Calculated properties

formula	symmetry	functional	result
tetragonal LaRh2Si2	P4/nmm, no. 129	r²SCAN	worst-axis resistivity scaling figure of merit ρ_0 × λ 45.3 ×10⁻¹⁶ Ω m²
tetragonal La4Ge2Te	I-42d, no. 122	r²SCAN	worst-axis resistivity scaling figure of merit ρ_0 × λ 54.5 ×10⁻¹⁶ Ω m²; current spin polarisation P 36 %
hexagonal RbAu5	P6/mmm, no. 191	r²SCAN	worst-axis resistivity scaling figure of merit ρ_0 × λ 22.8 ×10⁻¹⁶ Ω m²
IrPtZnAl	P4mm	r²SCAN	worst-axis resistivity scaling figure of merit ρ_0 × λ 26.9 ×10⁻¹⁶ Ω m²
tetragonal BaCaMg2Rh	P4/mmm, no. 123	r²SCAN	worst-axis resistivity scaling figure of merit ρ_0 × λ 21.8 ×10⁻¹⁶ Ω m²
rhombohedral Y6SbO12	R-3, no. 148	r²SCAN	worst-axis resistivity scaling figure of merit ρ_0 × λ 170 ×10⁻¹⁶ Ω m²; current spin polarisation P -100 %
V5Fe6Sn	Immm	r²SCAN	worst-axis resistivity scaling figure of merit ρ_0 × λ 32.2 ×10⁻¹⁶ Ω m²; current spin polarisation P 24 %
orthorhombic CoAu2Zn8	Immm, no. 71	r²SCAN	worst-axis resistivity scaling figure of merit ρ_0 × λ 28.6 ×10⁻¹⁶ Ω m²
tetragonal Ni9Al3C	P4/mmm, no. 123	r²SCAN	worst-axis resistivity scaling figure of merit ρ_0 × λ 30.4 ×10⁻¹⁶ Ω m²
Sc8Fe2Pd	C2/m	r²SCAN	worst-axis resistivity scaling figure of merit ρ_0 × λ 46.7 ×10⁻¹⁶ Ω m²
LaRhAs	I41md	r²SCAN	worst-axis resistivity scaling figure of merit ρ_0 × λ 33.3 ×10⁻¹⁶ Ω m²
tetragonal ThCuAsO	P4/nmm, no. 129	r²SCAN	worst-axis resistivity scaling figure of merit ρ_0 × λ 917 ×10⁻¹⁶ Ω m²
monoclinic Ca2Pd6Bi	C2/m, no. 12	r²SCAN	worst-axis resistivity scaling figure of merit ρ_0 × λ 21.3 ×10⁻¹⁶ Ω m²
Pd9CuSn2	P4/mmm	r²SCAN	worst-axis resistivity scaling figure of merit ρ_0 × λ 14.2 ×10⁻¹⁶ Ω m²
monoclinic BaSr2Al2Sb4	C2/m, no. 12	r2SCAN+rVV10	worst-axis resistivity scaling figure of merit ρ_0 × λ 909 ×10⁻¹⁶ Ω m²
rhombohedral Ba2Pd6BiAs	R-3m, no. 166	r²SCAN	worst-axis resistivity scaling figure of merit ρ_0 × λ 34.4 ×10⁻¹⁶ Ω m²
tetragonal Ba2CuAu3Sn4	P-4m2, no. 115	r²SCAN	worst-axis resistivity scaling figure of merit ρ_0 × λ 29.3 ×10⁻¹⁶ Ω m²
tetragonal Y2Ni4GaSn3	P-4m2, no. 115	r²SCAN	worst-axis resistivity scaling figure of merit ρ_0 × λ 22.6 ×10⁻¹⁶ Ω m²
La2Ga3Al5	Ibam	r²SCAN	worst-axis resistivity scaling figure of merit ρ_0 × λ 19.8 ×10⁻¹⁶ Ω m²
monoclinic Au3InGa2	P2_1/m, no. 11	r²SCAN	worst-axis resistivity scaling figure of merit ρ_0 × λ 16.2 ×10⁻¹⁶ Ω m²
orthorhombic La3RhZn	Fmmm, no. 69	r²SCAN	worst-axis resistivity scaling figure of merit ρ_0 × λ 27.7 ×10⁻¹⁶ Ω m²; current spin polarisation P -5 %
Mg5Sn6	Immm	r²SCAN	worst-axis resistivity scaling figure of merit ρ_0 × λ 11.3 ×10⁻¹⁶ Ω m²
hexagonal Ca3PtSn3Ge2	P-62m, no. 189	r²SCAN	worst-axis resistivity scaling figure of merit ρ_0 × λ 31.2 ×10⁻¹⁶ Ω m²
orthorhombic PdSnSe	Pca2_1, no. 29	r²SCAN	worst-axis resistivity scaling figure of merit ρ_0 × λ 451 ×10⁻¹⁶ Ω m²